Simulation summary

the RPA on formation and cohesion (on r²SCAN's orbitals) predicts that Ir2LiSi (space group Fm-3m) has a cohesive energy in the random-phase approximation of 5.76 eV atom⁻¹ and an ACFDT-RPA formation energy of -0.66 eV atom⁻¹.
the RPA on formation and cohesion (on r²SCAN's orbitals) gives CrInF6 (space group R-3) a cohesive energy in the random-phase approximation of 4.10 eV atom⁻¹.